r2SCAN meta-GGA run on CuZrNS (R-3m) finished: vibrational free energy (50 K) = 50 meV/atom, vibrational free energy (100 K) = 48 meV/atom, vibrational free energy (200 K) = 34 meV/atom, vibrational free energy (298 K) = 12 meV/atom, vibrational free energy (600 K) = -96 meV/atom, vibrational free energy (1000 K) = -296 meV/atom
r2SCAN meta-GGA run on K-dawsonite (potassium aluminum carbonate hydroxide) finished: vibrational free energy (50 K) = 140 meV/atom, vibrational free energy (100 K) = 139 meV/atom, vibrational free energy (200 K) = 132 meV/atom, vibrational free energy (298 K) = 120 meV/atom, vibrational free energy (600 K) = 55 meV/atom, vibrational free energy (1000 K) = -78 meV/atom
r2SCAN meta-GGA run on CNb3Si (Cmcm, orthorhombic) finished: vibrational free energy (50 K) = 56 meV/atom, vibrational free energy (100 K) = 55 meV/atom, vibrational free energy (200 K) = 45 meV/atom, vibrational free energy (298 K) = 26 meV/atom, vibrational free energy (600 K) = -68 meV/atom, vibrational free energy (1000 K) = -250 meV/atom
r2SCAN meta-GGA run on ordered Ba1.5Sr0.5NF (Cm, monoclinic) finished: vibrational free energy (50 K) = 29 meV/atom, vibrational free energy (100 K) = 24 meV/atom, vibrational free energy (200 K) = 2 meV/atom, vibrational free energy (298 K) = -31 meV/atom, vibrational free energy (600 K) = -175 meV/atom, vibrational free energy (1000 K) = -425 meV/atom